formula	space group	functional	result
LiMnO(AsO4)	P-1	r2SCAN+U	unit-cell volume (16 atoms) 165.6 Å³
Zr2N	I4_1/amd	PBEsol+SOC	conventional cell volume 192.1 Å³; number of formula units Z 4
WMoSi	R3m	DFT (PBEsol)	unit-cell volume (hexagonal axes) 133.0 Å³; number of atoms in the cell 9; volume per atom 14.78 Å³
Pr3HfAs2F7	P63/mmc	DFT (r2SCAN)	unit cell volume (26 atoms) 416.3 Å³; volume per atom 16.01 Å³
LiCuZnS2	P3m1	DFT (r2SCAN)	volume of the conventional unit cell (Z = 1) 83.15 Å³
NiRh2Al3	P-3m1	PET-OMat-S (machine-learned potential)	cell volume (Z = 1) 78.75 Å³
MgCdTe2	I-42d	DFT (PBEsol)	unit cell volume 541.3 Å³; number of atoms in the cell 16
L21 TiRu2Ga	-	DFT (PBEsol)	volume of the conventional unit cell (16 atoms) 219.1 Å³
BaCa2Ti3F18	Immm	DFT (r2SCAN)	unit-cell volume 916.3 Å³; number of formula units Z 2
LiMgGaTe3	I-42d	r2SCAN+rVV10	cell volume V (Z = 8) 1477 Å³
Nb4Pd3	P6/mmm	DFT (r2SCAN)	unit cell volume (Z = 1) 116.6 Å³; volume per atom 16.66 Å³
ZnCd2S2Se	I4mm	DFT (PBEsol)	unit cell volume (Z = 2) 234.2 Å³; volume per atom 19.52 Å³
GaInAs2	R-3m	DFT (LDA)	unit-cell volume (hexagonal axes) 242.4 Å³; number of atoms in the cell 12
Ga2Al5As7	C2	GFN1-xTB (tight binding)	cell volume 625.0 Å³; number of atoms in the cell 28
BaCuO2 (barium cuprate)	P6_3/mmc	DFT (r2SCAN)	unit cell volume 175.4 Å³; number of atoms in the cell 8
SrVS3	Cmc2_1	DFT (r2SCAN)	unit cell volume (Z = 4) 464.2 Å³
ZrRhAl5	P4/mmm	rSCAN	cell volume V (Z = 1) 117.5 Å³
BaBi2Se6	P-31m	MACE-MPA-0 (machine-learned potential)	cell volume 307.5 Å³; number of atoms in the cell 9
MgNiN	P4/mmm	MACE-MPA-0 (machine-learned potential)	unit cell volume 35.15 Å³; number of atoms in the cell 3
face-centered cubic palladium	-	DFT (LDA)	cell volume (4 atoms) 56.67 Å³
NiCoSi2	P4/mmm	DFT (PBEsol)	cell volume V 42.63 Å³; number of formula units Z 1
InAl3N3As	R3m	DFT (PBEsol)	unit-cell volume (hexagonal axes) 339.9 Å³; number of atoms in the cell 24
Cd3As2O8	P-1	MACE-MPA-0 (machine-learned potential)	unit cell volume (Z = 1) 199.8 Å³
Co5Ga4Ge	P2_12_12_1	DFT (r2SCAN)	unit cell volume 489.2 Å³; number of formula units Z 4